Compound	Space group	Functional	Result
tetragonal Bi₂CuLa	P4/nmm	r2SCAN+rVV10	electrons per atom (filled shells, La 5d) 2.2; electrons per atom (filled shells, La 4f) 0.2; band centre from the Fermi level (filled shells, La 4f) -1.49 eV; electrons per atom (filled shells, Cu 3d) 9.8; band centre from the Fermi level (filled shells, Cu 3d) -3.12 eV; electrons per atom (filled shells, Bi 6s) 1.7
potassium tetrafluoroaluminate (001) [P4/mbm] deposited on BiGaO₃(100) [Pcca]	-	r2SCAN+rVV10	work of separation 0.455 J/m²; shortest distance across 2.54 Å; interface dipole -1.10 eV
tetragonal Cd₂CuTlSb₂S₆	I-42m	DFT-r2SCAN	density 5.08 g/cm³; energy above competing phases 14 meV/atom; cohesive energy 3.07 eV/atom
hexagonal VNb₂B₆	P6/mmm	r2SCAN+rVV10	energy of formation -0.77 eV per atom
TlCuPu2S4	Cmcm	DFT-r2SCAN	sizes of spin moments (with spin-orbit coupling, Pu) 4.53 μB
orthorhombic Cs₄Ag₂AsBi	Amm2	DFT-HSE06	volume 41.6 Å³ per atom
Ca2Ag4Zn3Ga	P-4m2	DFT-r2SCAN	interband ε2 (3 eV) 2.9; interband ε2 (5 eV) 4.4
tetragonal Sn₁₂CaSr₃	P4/mmm	DFT-r2SCAN	bulk modulus 46 GPa